{"compound": "LiTlScCl5", "space_group": "C2/c", "method": "r2SCAN+rVV10", "unit cell volume [Å³]": 834.2, "number of formula units Z": 4}
{"compound": "TiMgSb2F12", "space_group": "P3", "method": "r2SCAN+rVV10", "unit-cell volume [Å³]": 226.2, "number of atoms in the cell": 16}
{"compound": "MgTl3Na3Cl8", "space_group": "R-3m", "method": "r2SCAN+rVV10", "unit cell volume (hexagonal axes, 45 atoms) [Å³]": 1221}
{"compound": "Fe2SBr2", "space_group": "C2/m", "method": "r2SCAN+rVV10", "volume of the unit cell [Å³]": 449.8, "number of atoms in the cell": 20}
{"compound": "FeLa2Te4", "space_group": "Immm", "method": "r2SCAN+rVV10", "volume of the conventional unit cell [Å³]": 4498, "number of atoms in the cell": 154}
{"compound": "Mn3MgCu2O8", "space_group": "P4332", "method": "r2SCAN+U", "volume of the conventional unit cell [Å³]": 570.1, "number of atoms in the cell": 56}
{"compound": "SnAl2GaLa2", "space_group": "Ama2", "method": "PET-MAD-S 1.6 (machine-learned potential)", "cell volume V (Z = 8) [Å³]": 1229, "volume per atom [Å³]": 25.61}
{"compound": "HfTiV2Si4", "space_group": "Pm", "method": "MACE-MPA-0 (machine-learned potential)", "conventional cell volume [Å³]": 115.5, "number of atoms in the cell": 8}
{"compound": "GaNH2F2", "space_group": "Cc", "method": "vdW-DF3-opt2", "volume of the unit cell [Å³]": 216.0, "number of formula units Z": 4}
{"compound": "Cu7InO4", "space_group": "C2/m", "method": "MACE-MPA-0 (machine-learned potential)", "conventional cell volume [Å³]": 346.6, "number of atoms in the cell": 24}
{"compound": "2H-VSe2", "method": "rVV10", "unit cell volume (6 atoms) [Å³]": 125.4, "volume per atom [Å³]": 20.91}
{"compound": "Fe3Sr2PoO6", "space_group": "I-42m", "method": "r2SCAN", "volume of the conventional unit cell [Å³]": 953.3, "number of atoms in the cell": 48, "volume per atom [Å³]": 19.86}
{"compound": "CsNC", "space_group": "Amm2", "method": "LDA", "conventional cell volume (Z = 2) [Å³]": 136.3}
{"compound": "CsSe", "space_group": "P-6m2", "method": "PET-MAD-S 1.6 (machine-learned potential)", "cell volume V (4 atoms) [Å³]": 176.0}
{"compound": "Be5Te3Se2", "space_group": "C2", "method": "r2SCAN+rVV10", "cell volume [Å³]": 403.2, "number of atoms in the cell": 20}
{"compound": "Ga2AuCsS4", "space_group": "P2/m", "method": "r2SCAN+rVV10", "volume of the unit cell (Z = 1) [Å³]": 236.6}
{"compound": "ZrHf2Sr2O8", "space_group": "C2/m", "method": "MACE-MPA-0 (machine-learned potential)", "cell volume V [Å³]": 406.5, "number of atoms in the cell": 26, "volume per atom [Å³]": 15.63}
{"compound": "MnAgCs2Cl6", "space_group": "I4/mmm", "method": "r2SCAN+U", "cell volume (20 atoms) [Å³]": 540.8, "volume per atom [Å³]": 27.04}
{"compound": "Fe3CsO4", "space_group": "I41/amd", "method": "r2SCAN+U", "unit cell volume [Å³]": 693.1, "number of atoms in the cell": 32}
{"compound": "In4Sc2Na3K3O12", "space_group": "C2/m", "method": "HSEsol", "volume of the conventional unit cell [Å³]": 615.8, "number of formula units Z": 2, "volume per atom [Å³]": 12.83}
{"compound": "Na3Mn4O8", "space_group": "C2/m", "method": "PBE", "cell volume (30 atoms) [Å³]": 328.5}
{"compound": "Ni2RuFeY4", "space_group": "I4/mmm", "method": "r2SCAN", "unit cell volume [Å³]": 305.3, "number of atoms in the cell": 16, "volume per atom [Å³]": 19.08}
{"compound": "AlGaBAs2P", "space_group": "P21", "method": "PET-OMat-S+D3(BJ) (machine-learned potential)", "unit cell volume (Z = 2) [Å³]": 223.4}
{"compound": "SnZn2Mg2GeO8", "space_group": "C2/m", "method": "PBEsol", "unit-cell volume (28 atoms) [Å³]": 305.5, "volume per atom [Å³]": 10.91}
{"compound": "AlSc6BiN8", "space_group": "Pmm2", "method": "PBE", "volume of the conventional unit cell (Z = 1) [Å³]": 190.2}
{"compound": "Al3YSe6", "space_group": "P1", "method": "r2SCAN+rVV10", "cell volume [Å³]": 777.3, "number of atoms in the cell": 30}
{"compound": "CdLi2GeSe4", "space_group": "I-4", "method": "r2SCAN+rVV10", "cell volume [Å³]": 392.2, "number of formula units Z": 2}
{"compound": "Al2Mo5V", "space_group": "P-4m2", "method": "r2SCAN", "unit cell volume (8 atoms) [Å³]": 119.0, "volume per atom [Å³]": 14.87}
{"compound": "RhCoIr2Ba2B4", "space_group": "C222", "method": "PET-OMat-S (machine-learned potential)", "cell volume V (Z = 2) [Å³]": 348.7, "volume per atom [Å³]": 17.43}
{"compound": "RuLaGe3", "space_group": "I4mm", "method": "PET-OMAD-S (machine-learned potential)", "unit cell volume [Å³]": 194.1, "number of atoms in the cell": 10}
{"compound": "Sc4C3", "space_group": "R-3m", "method": "PBEsol", "unit cell volume (hexagonal axes) [Å³]": 328.8, "number of formula units Z": 3}
{"compound": "Zr3HfO", "space_group": "Pm-3m", "method": "r2SCAN", "cell volume V (5 atoms) [Å³]": 93.18}